LAK gives Cs4Ba3Mg10P10 (I4/mmm) a conventional cell volume of 1435 Å³ and a number of formula units Z of 2.

PBEsol predicts that xenotime-type LuPO4 has a volume of the conventional unit cell of 274.8 Å³ and a number of atoms in the cell of 24.

r2SCAN+D3(BJ) predicts that cubic barium gold arsenide Ba2AuAs (Fm-3m) has a unit-cell volume of 503.6 Å³ and a number of atoms in the cell of 16.

PBE gives monoclinic cesium tungsten fluoride Cs2WF6 (C2/m) a unit-cell volume of 370.3 Å³ and a number of atoms in the cell of 18.

HSE06 gives VPd2Au (P4/mmm) a unit-cell volume of 59.96 Å³, a number of formula units Z of 1 and a volume per atom of 14.99 Å³.

mBEEF gives Li2ZnSiS4 (I-4) a volume of the unit cell (16 atoms) of 309.5 Å³.

PET-MAD-S 1.6 (machine-learned potential) gives orthorhombic Au5Ag6Sn intermetallic (Immm) a unit cell volume of 432.6 Å³, a number of atoms in the cell of 24 and a volume per atom of 18.03 Å³.

r²SCAN gives monoclinic lead tantalum oxide Pb3Ta2O8 (C2) a unit-cell volume of 399.1 Å³ and a number of formula units Z of 2.